Sr4GaSb4 (P4_2/nmc); r2SCAN+rVV10 (remark: metallic, and in good metals electrons carry most of the heat); B/G 2.21; longitudinal elastic wave velocity (vl) 3.54 km s⁻¹; shear wave velocity 1.88 km s⁻¹; average acoustic velocity 2.10 km s⁻¹; T_Debye 192 K; κ_min 0.38 W/m·K